{"compound": "Ga₂O", "space_group": "No. 164", "method": "r²SCAN", "volume of the unit cell [Å³]": 84.30, "number of atoms in the cell": 6}
{"compound": "AuCl", "space_group": "No. 141", "method": "r²SCAN", "cell volume [Å³]": 411.7, "number of formula units Z": 8}
{"compound": "MnP", "space_group": "P213", "method": "GGA-PBE", "volume of the conventional unit cell (Z = 4) [Å³]": 90.72}
{"compound": "Ru₅Mg₄P₂", "space_group": "No. 55", "method": "r²SCAN", "cell volume V [Å³]": 327.6, "number of atoms in the cell": 22}
{"compound": "Ca₈Nb₇SbO₃₂", "space_group": "No. 1", "method": "r²SCAN", "conventional cell volume (Z = 1) [Å³]": 677.8}
{"compound": "LiZnP", "space_group": "F-43m", "method": "LDA", "cell volume [Å³]": 176.6, "number of atoms in the cell": 12}
{"compound": "rocksalt LiCl", "space_group": "No. 225", "method": "GGA-PBEsol", "cell volume [Å³]": 129.6, "number of formula units Z": 4}
{"compound": "FeScLa₂O₆", "space_group": "No. 187", "method": "GGA-PBE", "remark": "not the ground state", "unit cell volume (10 atoms) [Å³]": 148.3, "volume per atom [Å³]": 14.83}